Simulation summary

B3LYP run on BiTlSeTe (P-6m2) finished: calculated minimum direct energy gap = 1.556 eV
DFT-PBEsol run on orthorhombic Ca3SeC3 (Cmmm), +1.5% uniaxial strain along [010], other dimensions held finished: strain energy per atom = 2.248 meV atom⁻¹, stress along the uniaxial loading direction (positive for tension) = 2.396 GPa